First-principles data

formula & space group & system & functional & result \\
\hline
tetragonal Pt₄AuZn & P4/mmm, #123 & - & r2SCAN meta-GGA & B0 223 GPa \\
monoclinic Al₂Se₂S & Cm, #8 & - & rVV10 & lowest Γ-point phonon frequency excluding acoustic modes (imaginary reported as negative) 53.25 cm⁻¹ \\
tetragonal Ge₃Si & P-4m2, #115 & - & r2SCAN meta-GGA & V/N 22.0 A^3/atom \\
tetragonal Ca₅Zn₂Ga & I4/mcm, #140 & - & r2SCAN meta-GGA & saturation magnetization 0.015 T; spin polarisation at the Fermi level 30 % \\
monoclinic CoAlSi & P2₁/m, #11 & - & r2SCAN meta-GGA & B0 153 GPa \\
rhombohedral SrMgS₂O₈ & R-3, #148 & on the lattice of BaMgS2O8 & r2SCAN meta-GGA & average distance from each atom to its closest neighbor 1.650 angstrom; avg. NN distance at the Sr site (12 neighbors) 2.940 angstrom \\
monoclinic Ag₂In₂STe₃ & C2, #5 & - & HSE06 hybrid DFT & formation energy from the elements -0.44 eV/atom \\
Al2Sc3N5 & C2/m & - & HSE06 hybrid DFT & lowest Γ-point phonon frequency excluding acoustic modes (imaginary reported as negative) 156.3 cm⁻¹ \\